crystal  space group  method  unit-cell volume [Å³]  number of atoms in the cell  volume per atom [Å³]
NaHfON  P2/m, monoclinic  r2SCAN+rVV10  99.36  8  12.42